According to HSE06 hybrid DFT, La2NiGe3 (Pmm2) has a unit cell volume of 132.7 Å³, a number of atoms in the cell of 6 and a volume per atom of 22.11 Å³.
At the MACE-MPA-0 (machine-learned potential) level, ThFe2Ge2 (I4/mmm) shows a unit cell volume (Z = 2) of 167.5 Å³ and a volume per atom of 16.75 Å³.
According to r2SCAN meta-GGA, VNi (P4/mmm) has a unit cell volume of 23.14 Å³, a number of formula units Z of 1 and a volume per atom of 11.57 Å³.
At the DFT (PBEsol) level, In4HgS3 (P2/c) shows a unit cell volume (Z = 2) of 367.2 Å³.
At the HSE06 hybrid DFT level, NPTi2 (R3m, no. 160) shows a unit cell volume (hexagonal axes) of 142.8 Å³, a number of atoms in the cell of 12 and a volume per atom of 11.90 Å³.
According to HISS+SOC, BaIn2O4 (P21/m, no. 11) has a unit cell volume (Z = 2) of 215.5 Å³.
At the rVV10 level, B4CCl6O (R3m, no. 160) shows a unit cell volume (hexagonal axes, Z = 3) of 748.7 Å³.
At the DFT-LDA level, GaO6Sc3 (R3, no. 146) shows a unit cell volume (hexagonal axes) of 324.1 Å³ and a number of formula units Z of 3.